Calculated properties

Within r2SCAN, monoclinic Rh3CoAs4 (Pm, No. 6) is found to have an elastic stiffness constant C46 of -2.5 GPa.
Within HSE06, C28H28Cu2I2N6S2 (P-1) is found to have a calculated band gap of 2.50 eV.
triclinic Ga4In3Zn2 (P-1, No. 2) was studied in r2SCAN, where its Zn 3d PDOS at E_F (states/eV/Zn atom) equals 0.010, its In 5s PDOS at E_F (states/eV/In atom) equals 0.11, its In 5p PDOS at E_F (states/eV/In atom) equals 0.26, its Ga 4s PDOS at E_F (states/eV/Ga atom) equals 0.067 and its Ga 4p PDOS at E_F (states/eV/Ga atom) equals 0.33.
tetragonal VTi2Sc (P4/mmm, No. 123) was studied in r2SCAN, where its Drude plasma frequency equals 2.90 eV, its v_F,rms equals 2.78 ×10⁵ m/s, its product of electrical resistivity ρ and carrier mean free path λ equals 17.0 ×10⁻¹⁶ Ω m², its min. plasma freq. equals 2.80 eV, its largest principal plasma frequency equals 2.96 eV and its figure of merit ρλ along the optimal transport axis equals 16.0 ×10⁻¹⁶ Ω m².